* A-type O3Sm2: DFT-LDA (remark: other calculations of this phase find no net moment) magnetic moment 10.0 μB per formula unit
* CrIr2Rh (I4/mmm): r2SCAN meta-GGA (remark: another spin order may be lower) magnetic moment 1.53 μB per formula unit
* Ba2H6MnRe (Fm-3m): r2SCAN meta-GGA magnetic moment 0.00 μB per formula unit
* Ca5MnPb3 (P63/mcm): r2SCAN meta-GGA magnetic moment 0.00 μB per formula unit
* Al2Co4NbTi (P4/mmm): DFT (PBEsol) (remark: another spin order may be lower) magnetic moment 2.93 μB per formula unit
* CdCu2SSe3Si (Cm): HSE06 hybrid DFT magnetic moment 0.00 μB per formula unit
* Ag2CdS4Si (I-4): r²SCAN+rVV10 magnetic moment 0.00 μB per formula unit
* O4TaTi (P2/c): r²SCAN+rVV10 magnetic moment 1.00 μB per formula unit
* AuF6V (P-1): r²SCAN+U magnetic moment 0.00 μB per formula unit
* spinel GeNi2O4: DD-r²SCANH (remark: other calculations of this phase find no net moment) magnetic moment 4.00 μB per formula unit
* NiY3 (C2/m): r2SCAN meta-GGA magnetic moment 1.02 μB per formula unit
* CuGa2La (Cmmm): r2SCAN meta-GGA magnetic moment 0.00 μB per formula unit
* O6P2Sr3Ti4 (P4/mbm): r2SCAN meta-GGA (remark: the magnetic order is undecided) magnetic moment 0.90 μB per formula unit
* LiMnSb (P4/nmm): WC (remark: not the ground state) magnetic moment 4.01 μB per formula unit
* BeS2Zn (Pna21): r2SCAN meta-GGA magnetic moment 0.00 μB per formula unit
* Co3Mn5Ta3Zn (P3m1): DFT-LDA magnetic moment 0.00 μB per formula unit